DFT results

Formula	Space group	Method	Result
CeNiB₄	#65	r²SCAN	unit cell volume (Z = 4) 241.4 Å³
ScGaN2	R-3m	optB88-vdW	unit cell volume (hexagonal axes) 127.9 Å³; number of atoms in the cell 12